YScCu2Ga2 (P-3m1)
functional: vdW-DF-cx
unit cell volume: 105.4 Å³
number of formula units Z: 1

face-centered cubic nickel
functional: revTPSS
remark: doubtful: the cell isn't fully relaxed
unit cell volume: 41.40 Å³
number of atoms in the cell: 4

YGa2Al3N6 (P3m1)
functional: MACE-MPA-0 (machine-learned potential)
unit cell volume (12 atoms): 146.1 Å³

Sn2GeSi (R3m, No. 160)
functional: PET-OMat-S (machine-learned potential)
unit cell volume (hexagonal axes): 348.1 Å³
number of formula units Z: 3

ZrMoGe4 (Cmmm)
functional: SevenNet-0 (machine-learned potential)
unit cell volume (Z = 2): 203.1 Å³
volume per atom: 16.93 Å³

SrAu4S3 (P-1, No. 2)
functional: r2SCAN
unit cell volume (Z = 2): 383.5 Å³

galena (lead sulphide)
functional: r2SCAN
unit cell volume: 213.3 Å³
number of formula units Z: 4

Sr2MgOsO6 (Fm-3m)
functional: PBEsol
unit cell volume: 486.4 Å³
number of formula units Z: 4